When SnRh (P2₁3, no. 198) is calculated with r²SCAN, the unit cell volume (8 atoms) is 136.9 Å³.

When Ni2Al (I4/mmm) is calculated with HSE06, the unit cell volume is 67.67 Å³ and the number of formula units Z is 2.

We ran PET-OMAD-S (machine-learned potential) on InCu₂ScO₄ (C2/m, no. 12) and found that its unit cell volume is 210.1 Å³ and its number of formula units Z is 2.

When Nb₃Ta₃CN₂ (P3, no. 143) is calculated with PBEsol, the unit cell volume (9 atoms) is 119.6 Å³ and the volume per atom is 13.29 Å³.

We ran SG4 on Zr2N (P42/mnm) and found that its unit cell volume (Z = 2) is 94.43 Å³.

We ran LDA on Pt₃NbSSe₇ (P3m1, no. 156) and found that its unit cell volume (12 atoms) is 241.4 Å³.

When MoTaB₂ (Amm2, no. 38) is calculated with r²SCANh, the unit cell volume (8 atoms) is 85.52 Å³.

We ran rVV10 on YAg2 (I4/mmm) and found that its unit cell volume (Z = 2) is 131.7 Å³.

We ran vdW-DF on Zr2Nb4C3N3 (P3m1) and found that its unit cell volume (12 atoms) is 142.3 Å³ and its volume per atom is 11.86 Å³.

We ran LDA on In₂Ti₆N (P3̄m1, no. 164) and found that its unit cell volume (Z = 1) is 138.3 Å³.

When Al₉Mn₃Nd₂ (Cmcm, no. 63) is calculated with PBE, the unit cell volume (Z = 4) is 986.2 Å³.

We ran r²SCAN on MoV₂O₈ (Cmm2, no. 35) and found that its unit cell volume is 286.0 Å³ and its number of formula units Z is 2.

We ran r²SCAN on Hg₂SiS₄ (I4̄2m, no. 121) and found that its unit cell volume is 347.7 Å³ and its number of formula units Z is 2.

When Sc₃Ga₂N₅ (C2/m, no. 12) is calculated with PBEsol, the unit cell volume is 210.8 Å³, the number of formula units Z is 2 and the volume per atom is 10.54 Å³.

We ran r²SCANh on Sr2CdGe3(PO4)6 (C2/c) and found that its unit cell volume (Z = 4) is 1718 Å³.

When LuGe (Cmcm, no. 63) is calculated with HSE06, the unit cell volume is 170.3 Å³, the number of atoms in the cell is 8 and the volume per atom is 21.28 Å³.

We ran PET-OMat-S (machine-learned potential) on In₃Ag₅Sb₄ (Pmm2, no. 25) and found that its unit cell volume is 295.3 Å³, its number of atoms in the cell is 12 and its volume per atom is 24.61 Å³.

When Ga₄Fe₃Sc₂ (Fmmm, no. 69) is calculated with r²SCAN, the unit cell volume is 554.0 Å³ and the number of atoms in the cell is 36.

When FeAsO₄ (Cc, no. 9) is calculated with r²SCAN+U, the unit cell volume is 433.0 Å³ and the number of formula units Z is 4.

When ZrCu2Al (P63/mmc) is calculated with r²SCAN+SOC, the unit cell volume is 122.1 Å³, the number of atoms in the cell is 8 and the volume per atom is 15.27 Å³.

We ran r²SCAN on Pu₃AcTl₂O₁₂ (R3̄m, no. 166) and found that its unit cell volume (hexagonal axes, 54 atoms) is 928.8 Å³ and its volume per atom is 17.20 Å³.

We ran r²SCAN on BaHfWO6 (P-1) and found that its unit cell volume is 1071 Å³ and its number of formula units Z is 8.

We ran EAM (force field) on body-centered cubic Ta and found that its unit cell volume (2 atoms) is 36.02 Å³.

We ran PET-OMAD-S (machine-learned potential) on Pt₁₀MoTa₅ (Immm, no. 71) and found that its unit cell volume is 496.6 Å³ and its number of formula units Z is 2.